Computed values

r2SCAN meta-GGA predicts that In2Ru (space group P4/mmm) has a color coordinate L* of 62, an a* of 4, a color parameter b* of 3 and a metric chroma C*_ab of 5. r2SCAN meta-GGA predicts that InTiHf2B (space group P4/mmm) has a color coordinate L* of 76, an a* of -3, a color parameter b* of -3 and a metric chroma C*_ab of 4. r2SCAN meta-GGA predicts that La2PdGe (space group Amm2) has a color coordinate L* of 74, an a* of 1, a color parameter b* of 5 and a metric chroma C*_ab of 5. r2SCAN meta-GGA predicts that Ni4Pr3Ge4 (space group Immm) has a color coordinate L* of 76, an a* of 3, a color parameter b* of 7 and a metric chroma C*_ab of 8. r2SCAN+rVV10 predicts that LaPtTe (space group C2/m) has a color coordinate L* of 71, an a* of -1, a color parameter b* of 1 and a metric chroma C*_ab of 1. r2SCAN meta-GGA predicts that Os3UB2 (space group P6/mmm) has a color coordinate L* of 78, an a* of -1, a color parameter b* of 4 and a metric chroma C*_ab of 4. r2SCAN meta-GGA predicts that CrP2 (space group C2/m) has a color coordinate L* of 74, an a* of 0.00, a color parameter b* of -2 and a metric chroma C*_ab of 2. r2SCAN meta-GGA predicts that MnCrNbTa (space group F-43m) has a color coordinate L* of 80, an a* of -1, a color parameter b* of -2 and a metric chroma C*_ab of 2.